{"formula": "Cs2Hg3I8", "sg": "Cm", "xc": "r2SCAN+rVV10 shifted to the HSE06 gap", "static refractive index n(0)": 2.11, "optical permittivity ε_opt": 4.46, "real refractive index (589 nm)": 2.27, "optical birefringence (λ → ∞)": 0.114, "optical birefringence at 589 nm": 0.154, "optical absorption edge at 1 μm⁻¹ (direct transitions only) [eV]": 2.66}
{"formula": "Gd2IrO6", "sg": "P212121", "xc": "r2SCAN shifted to the HSE06 gap", "static refractive index n(0)": 2.44, "optical permittivity ε_opt": 5.94, "real refractive index (589 nm)": 2.86, "optical birefringence (λ → ∞)": 0.070, "optical birefringence at 589 nm": 0.215, "optical absorption edge at 1 μm⁻¹ (direct transitions only) [eV]": 2.26}
{"formula": "Tl2GeCl2F4", "sg": "C2/m", "xc": "r2SCAN+rVV10 shifted to the HSE06 gap", "static refractive index n(0)": 1.87, "optical permittivity ε_opt": 3.49, "real refractive index (589 nm)": 1.91, "optical birefringence (λ → ∞)": 0.025, "optical birefringence at 589 nm": 0.025, "Abbe's number": 30}
{"formula": "Rb2LiBaBr5", "sg": "Cmc21", "xc": "r2SCAN+rVV10 shifted to the HSE06 gap", "static refractive index n(0)": 1.70, "optical permittivity ε_opt": 2.87, "real refractive index (589 nm)": 1.72, "optical birefringence (λ → ∞)": 0.014, "optical birefringence at 589 nm": 0.015, "Abbe's number": 37}
{"formula": "Bi2O3", "sg": "Pbcn", "xc": "r2SCAN shifted to the HSE06 gap", "static refractive index n(0)": 2.30, "optical permittivity ε_opt": 5.30, "real refractive index (589 nm)": 2.41, "optical birefringence (λ → ∞)": 0.128, "optical birefringence at 589 nm": 0.157, "Abbe's number": 16, "measured": "Bi2O3 (α (bismite), P21/c): refractive index = 2.42 (at 589 nm)"}
{"formula": "InAl3Sb4", "sg": "P-43m", "xc": "r2SCAN+rVV10 shifted to the HSE06 gap", "static refractive index n(0)": 3.24, "optical permittivity ε_opt": 10.5, "real refractive index (589 nm)": 3.92, "optical absorption edge at 1 μm⁻¹ (direct transitions only) [eV]": 1.89, "calculated offset of the absorption onset above the band gap [eV]": 0.39, "optical absorption edge at 10 μm⁻¹ (direct transitions only) [eV]": 2.53}
{"formula": "Na2NpSbSe4", "sg": "P2/m", "xc": "r2SCAN+rVV10 shifted to the HSE06 gap", "static refractive index n(0)": 2.79, "optical permittivity ε_opt": 7.77, "real refractive index (589 nm)": 3.22, "optical birefringence (λ → ∞)": 0.340, "optical birefringence at 589 nm": 0.752, "optical absorption edge at 1 μm⁻¹ (direct transitions only) [eV]": 1.95}
{"formula": "Tl3NpBr2F6", "sg": "P-3m1", "xc": "r2SCAN shifted to the HSE06 gap", "static refractive index n(0)": 1.98, "optical permittivity ε_opt": 3.93, "real refractive index (589 nm)": 2.06, "optical birefringence (λ → ∞)": 0.102, "optical birefringence at 589 nm": 0.077, "optical absorption edge at 1 μm⁻¹ (direct transitions only) [eV]": 1.41}